Calculated properties

| Compound | Symmetry | Method | Result |
|---|---|---|---|
| Zr3InN | #221 | PET-OMat-S (machine-learned potential) | unit cell volume 92.20 Å³; number of atoms in the cell 5; volume per atom 18.44 Å³ |
| TiNiP | #62 | GGA-PBE | volume of the conventional unit cell (12 atoms) 150.4 Å³ |